Simulation summary

Task: estimate the GGA-PBEsol result for ordered Sr₀.₅Ca₁.₅Ge₃ (space group No. 6).
Answer: volume of the conventional unit cell 277.8 Å³ and number of atoms in the cell 10

Q: What does GGA-PBEsol give for CdRhCl₆ (space group No. 148)?
A: The volume of the conventional unit cell (hexagonal axes, Z = 3) is 519.8 Å³.

Task: estimate the GGA-PBE result for V₂SnC MAX phase (space group No. 194).
Answer: volume of the conventional unit cell (Z = 2) 109.5 Å³

Q: What does PET-OMat-S (machine-learned potential) give for AlVC₂ (space group No. 156)?
A: The volume of the conventional unit cell (12 atoms) is 129.2 Å³.

Task: estimate the r2SCAN+rVV10 result for MnW2Se2S4 (space group Pc).
Answer: volume of the conventional unit cell (Z = 2) 338.4 Å³

Task: estimate the r2SCAN+U result for CsVF₃ (space group No. 194).
Answer: volume of the conventional unit cell 183.5 Å³ and number of atoms in the cell 10

Task: estimate the GGA-PBEsol result for Ga3AlN3As (space group Pm).
Answer: volume of the conventional unit cell (8 atoms) 108.2 Å³

Q: What does r2SCAN+rVV10 give for Mg₂SI₂ (space group No. 165)?
A: The volume of the conventional unit cell is 1918 Å³ and the number of atoms in the cell is 70.

Q: What does PET-OMat-S (machine-learned potential) give for BaVSb2 (space group I4/mmm)?
A: The volume of the conventional unit cell is 474.8 Å³, the number of atoms in the cell is 16 and the volume per atom is 29.67 Å³.

Q: What does AM05 give for Zn₂Cd₂Se₂TeS (space group No. 1)?
A: The volume of the conventional unit cell is 207.0 Å³ and the number of formula units Z is 1.

Task: estimate the SG4 result for TaPt₂ (space group No. 63).
Answer: volume of the conventional unit cell (12 atoms) 189.9 Å³ and volume per atom 15.82 Å³

Q: What does GAM give for AuCuAl (space group No. 40)?
A: The volume of the conventional unit cell is 180.3 Å³ and the number of formula units Z is 4.